Simulation summary

[PET-MAD-S 1.6 (machine-learned potential)] BaAg2Pd (Cmcm), (100)-plane biaxial strain: -0.8%: energy relative to the unstrained cell = 0.512 meV/atom, mean in-plane stress, positive in tension = -0.407 GPa